Computed values

AlVO4 (C2221)
functional: r²SCAN shifted to the HSE06 gap
n(0): 1.62
high-frequency dielectric constant: 2.64
real refractive index (589 nm): 1.66
Δn(λ → ∞): 0.000
optical anisotropy Δn (589 nm): 0.001
Abbe value: 23

CoTi2O5 (Cmcm)
functional: r²SCAN+U shifted to the HSE06 gap
n(0): 2.21
high-frequency dielectric constant: 4.88
real refractive index (589 nm): 2.30
Δn(λ → ∞): 0.116
optical anisotropy Δn (589 nm): 0.132
Abbe value: 18

orthorhombic Na$_{4}$SrCl$_{6}$ (No. 63)
functional: r²SCAN shifted to the HSE06 gap
n(0): 1.63
high-frequency dielectric constant: 2.64
real refractive index (589 nm): 1.65
Δn(λ → ∞): 0.014
optical anisotropy Δn (589 nm): 0.015
Abbe value: 48

orthorhombic Na$_{5}$TcO$_{4}$F$_{2}$ (No. 38)
functional: r²SCAN shifted to the HSE06 gap
n(0): 1.65
high-frequency dielectric constant: 2.73
real refractive index (589 nm): 1.70
Δn(λ → ∞): 0.056
optical anisotropy Δn (589 nm): 0.081
Abbe value: 15

Ba2NiUO6 (Fm-3m)
functional: r²SCAN+U shifted to the HSE06 gap
n(0): 2.11
high-frequency dielectric constant: 4.44
real refractive index (589 nm): 2.17
Abbe value: 26
direct optical absorption onset E$_{onset}$ at 1 μm⁻¹: 4.10 eV
computed absorption onset energy minus bandgap: 0.87 eV

triclinic Ba$_{2}$YGaS$_{5}$ (No. 2)
functional: r²SCAN+rVV10 shifted to the HSE06 gap
n(0): 2.25
high-frequency dielectric constant: 5.05
real refractive index (589 nm): 2.34
Δn(λ → ∞): 0.047
optical anisotropy Δn (589 nm): 0.053
Abbe value: 18

monoclinic Na$_{2}$BaAs$_{4}$ (No. 15)
functional: r²SCAN+rVV10 shifted to the HSE06 gap
n(0): 3.35
high-frequency dielectric constant: 11.2
real refractive index (589 nm): 3.66
Δn(λ → ∞): 0.947
optical anisotropy Δn (589 nm): 1.407
direct optical absorption onset E$_{onset}$ at 1 μm⁻¹: 1.23 eV

monoclinic BaSrCrAmO$_{6}$ (No. 15)
functional: r²SCAN+U shifted to the HSE06 gap
n(0): 2.45
high-frequency dielectric constant: 6.02
real refractive index (589 nm): 3.44
Δn(λ → ∞): 0.268
optical anisotropy Δn (589 nm): 1.486
direct optical absorption onset E$_{onset}$ at 1 μm⁻¹: 1.94 eV

Na2Pb3S4 (C2/m)
functional: r²SCAN+rVV10 shifted to the HSE06 gap
n(0): 2.71
high-frequency dielectric constant: 7.36
real refractive index (589 nm): 3.14
Δn(λ → ∞): 0.257
optical anisotropy Δn (589 nm): 0.351
direct optical absorption onset E$_{onset}$ at 1 μm⁻¹: 2.18 eV

monoclinic Rb$_{2}$WO$_{2}$F$_{4}$ (No. 12)
functional: r²SCAN shifted to the HSE06 gap
n(0): 1.68
high-frequency dielectric constant: 2.83
real refractive index (589 nm): 1.71
Δn(λ → ∞): 0.328
optical anisotropy Δn (589 nm): 0.363
Abbe value: 34

orthorhombic KBaI$_{3}$ (No. 63)
functional: r²SCAN+rVV10 shifted to the HSE06 gap
n(0): 1.83
high-frequency dielectric constant: 3.35
real refractive index (589 nm): 1.88
Δn(λ → ∞): 0.011
optical anisotropy Δn (589 nm): 0.013
Abbe value: 25

monoclinic ZrSn(PO$_{4}$)$_{2}$ (No. 12)
functional: r²SCAN shifted to the HSE06 gap
n(0): 1.84
high-frequency dielectric constant: 3.38
real refractive index (589 nm): 1.88
Δn(λ → ∞): 0.080
optical anisotropy Δn (589 nm): 0.087
Abbe value: 32

HgZnSe2 (Cm)
functional: r²SCAN+rVV10 shifted to the HSE06 gap
n(0): 2.85
high-frequency dielectric constant: 8.12
real refractive index (589 nm): 2.99
Δn(λ → ∞): 0.049
optical anisotropy Δn (589 nm): 0.087
direct optical absorption onset E$_{onset}$ at 1 μm⁻¹: 0.99 eV

Cs3MnO4 (Imm2)
functional: r²SCAN+U shifted to the HSE06 gap
n(0): 1.79
high-frequency dielectric constant: 3.19
real refractive index (589 nm): 1.83
Δn(λ → ∞): 0.012
optical anisotropy Δn (589 nm): 0.012
Abbe value: 26

monoclinic Cs$_{2}$TcF$_{7}$ (No. 15)
functional: r²SCAN shifted to the HSE06 gap
n(0): 1.60
high-frequency dielectric constant: 2.55
real refractive index (589 nm): 1.61
Δn(λ → ∞): 0.045
optical anisotropy Δn (589 nm): 0.048
Abbe value: 50

C4H4Li2O6 (C2221)
functional: r²SCAN+rVV10 shifted to the HSE06 gap
n(0): 1.56
high-frequency dielectric constant: 2.44
real refractive index (589 nm): 1.58
Δn(λ → ∞): 0.088
optical anisotropy Δn (589 nm): 0.091
Abbe value: 62

monoclinic Li$_{2}$VF$_{5}$ (No. 15)
functional: r²SCAN+U shifted to the HSE06 gap
n(0): 1.48
high-frequency dielectric constant: 2.20
real refractive index (589 nm): 1.49
Δn(λ → ∞): 0.053
optical anisotropy Δn (589 nm): 0.056
Abbe value: 70

monoclinic Na$_{5}$TlF$_{6}$ (No. 12)
functional: r²SCAN shifted to the HSE06 gap
n(0): 1.53
high-frequency dielectric constant: 2.34
real refractive index (589 nm): 1.55
Δn(λ → ∞): 0.002
optical anisotropy Δn (589 nm): 0.002
Abbe value: 34

monoclinic Rb$_{2}$PbTh$_{2}$Te$_{6}$ (No. 12)
functional: r²SCAN+rVV10 shifted to the HSE06 gap
n(0): 2.57
high-frequency dielectric constant: 6.61
real refractive index (589 nm): 2.90
Δn(λ → ∞): 0.269
optical anisotropy Δn (589 nm): 0.449
direct optical absorption onset E$_{onset}$ at 1 μm⁻¹: 2.72 eV

monoclinic Na$_{2}$SrThTe$_{4}$ (No. 10)
functional: r²SCAN+rVV10 shifted to the HSE06 gap
n(0): 2.53
high-frequency dielectric constant: 6.41
real refractive index (589 nm): 2.85
Δn(λ → ∞): 0.133
optical anisotropy Δn (589 nm): 0.206
direct optical absorption onset E$_{onset}$ at 1 μm⁻¹: 2.64 eV

triclinic CdCrO$_{3}$ (No. 2)
functional: r²SCAN+U shifted to the HSE06 gap
n(0): 2.43
high-frequency dielectric constant: 5.93
real refractive index (589 nm): 2.93
Δn(λ → ∞): 0.388
optical anisotropy Δn (589 nm): 0.866
direct optical absorption onset E$_{onset}$ at 1 μm⁻¹: 2.09 eV

K2VBr6 (C2/m)
functional: r²SCAN+U+rVV10 shifted to the HSE06 gap
n(0): 2.20
high-frequency dielectric constant: 4.82
real refractive index (589 nm): 2.34
Δn(λ → ∞): 0.236
optical anisotropy Δn (589 nm): 0.728
direct optical absorption onset E$_{onset}$ at 1 μm⁻¹: 1.67 eV

orthorhombic C$_{8}$N$_{2}$F$_{4}$ (No. 19)
functional: r²SCAN+rVV10 shifted to the HSE06 gap
n(0): 1.78
high-frequency dielectric constant: 3.17
real refractive index (589 nm): 1.85
Δn(λ → ∞): 0.178
optical anisotropy Δn (589 nm): 0.207
Abbe value: 15

tetragonal C$_{29}$H$_{28}$O$_{4}$ (No. 82)
functional: r²SCAN+rVV10 shifted to the HSE06 gap
n(0): 1.69
high-frequency dielectric constant: 2.85
real refractive index (589 nm): 1.73
Δn(λ → ∞): 0.022
optical anisotropy Δn (589 nm): 0.024
Abbe value: 25

monoclinic PrNd$_{2}$Pm$_{3}$N$_{6}$ (No. 12)
functional: r²SCAN shifted to the HSE06 gap
n(0): 3.70
high-frequency dielectric constant: 13.7
real refractive index (589 nm): 2.69
Δn(λ → ∞): 0.005
optical anisotropy Δn (589 nm): 0.003
direct optical absorption onset E$_{onset}$ at 1 μm⁻¹: 0.73 eV

monoclinic C$_{6}$H$_{14}$CuN$_{2}$O$_{5}$ (No. 15)
functional: r²SCAN+rVV10 shifted to the HSE06 gap
n(0): 1.58
high-frequency dielectric constant: 2.50
real refractive index (589 nm): 1.60
Δn(λ → ∞): 0.130
optical anisotropy Δn (589 nm): 0.140
Abbe value: 60

FePSe (P21/c)
functional: r²SCAN shifted to the HSE06 gap
n(0): 3.82
high-frequency dielectric constant: 14.6
real refractive index (589 nm): 4.71
Δn(λ → ∞): 0.148
optical anisotropy Δn (589 nm): 0.599
direct optical absorption onset E$_{onset}$ at 1 μm⁻¹: 2.16 eV

orthorhombic YMoN$_{3}$ (No. 40)
functional: r²SCAN shifted to the HSE06 gap
n(0): 2.73
high-frequency dielectric constant: 7.44
real refractive index (589 nm): 2.99
Δn(λ → ∞): 0.110
optical anisotropy Δn (589 nm): 0.181
direct optical absorption onset E$_{onset}$ at 1 μm⁻¹: 2.36 eV

orthorhombic InPaSe$_{3}$ (No. 63)
functional: r²SCAN+rVV10 shifted to the HSE06 gap
n(0): 3.00
high-frequency dielectric constant: 8.98
real refractive index (589 nm): 3.94
Δn(λ → ∞): 0.171
optical anisotropy Δn (589 nm): 0.266
direct optical absorption onset E$_{onset}$ at 1 μm⁻¹: 1.85 eV

C13H13ClCuN2O2 (P-1)
functional: r²SCAN+rVV10 shifted to the HSE06 gap
n(0): 1.96
high-frequency dielectric constant: 3.84
real refractive index (589 nm): 2.17
Δn(λ → ∞): 0.655
optical anisotropy Δn (589 nm): 1.010
direct optical absorption onset E$_{onset}$ at 1 μm⁻¹: 2.41 eV

monoclinic BiAsSe$_{3}$ (No. 11)
functional: r²SCAN+rVV10 shifted to the HSE06 gap
n(0): 3.75
high-frequency dielectric constant: 14.0
real refractive index (589 nm): 4.41
Δn(λ → ∞): 0.914
optical anisotropy Δn (589 nm): 1.152
direct optical absorption onset E$_{onset}$ at 1 μm⁻¹: 1.20 eV

TlBF4 (Pnma)
functional: r²SCAN shifted to the HSE06 gap
n(0): 1.56
high-frequency dielectric constant: 2.44
real refractive index (589 nm): 1.58
Δn(λ → ∞): 0.003
optical anisotropy Δn (589 nm): 0.003
Abbe value: 49